Task: estimate the r2SCAN with HSE06 band edges result for gallium at the lithium position (Ga_Li) in trigonal lithium niobate (remark: further charges may be stable).
Answer: zero phonon line (hole capture at charge +1) 4.43 eV, relaxation energy (hole capture at charge +1) 0.64 eV, mean phonon energy (hole capture at charge +1) 84 meV, lower bound on the Huang Rhys factor (hole capture at charge +1) 7.6, classical barrier to nonradiative capture (hole capture at charge +1) 5.66 eV and emission peak if radiative (hole capture at charge +1) 3.79 eV